{"formula": "Cr2Ag2SbS6", "sg": "C2/m", "case": "(010) surface, 16.1 Å film", "xc": "LDA", "maximum site-projected spin moment [Bohr magnetons]": 3.002}
{"formula": "Sc3Rh2Ag", "sg": "P4/mmm, #123", "xc": "r2SCAN", "lattice parameter along the a axis [Å]": 3.207, "lattice constant c [Å]": 10.31}